DFT results

[r²SCAN] V3PtC (Pm-3m): DOS(E_F) (with SOC) = 0.60 per eV per atom, atomization energy per atom with SOC = 5.88 eV per atom